At the HSE06 level, rubidium lanthanum cerium oxide (Rb4La3CeO8) in R-3m, No. 166 shows a calculated band gap of 2.47 eV. At the HSE06 level, NaSbPo2 in C2/c shows a calculated band gap of 0.11 eV. At the r²SCAN level, Cs4NaInSn3 intermetallic in Cc, No. 9 shows a calculated band gap of 0.93 eV. At the HSE06 level, α-PbO2-type GeO2 shows a calculated band gap of 4.06 eV. Experimentally, GeO2 (rutile, P42/mnm) has a band gap of 4.68 eV. According to vdW-DF3-opt1, ordered In0.4Ga0.6As0.4Sb0.6 in Imm2, No. 44 has a calculated band gap of 0.00 eV. At the r²SCAN level, CuThAsSe in P-3m1, No. 164 shows a calculated band gap of 1.08 eV. According to HSE06, KIn3Sb2Te2 in P-4m2 has a calculated band gap of 0.83 eV. According to GW (G0W0@HSE06), AlB2N3 in I-4m2, No. 119 (at 3 GPa) has a calculated band gap of 5.08 eV.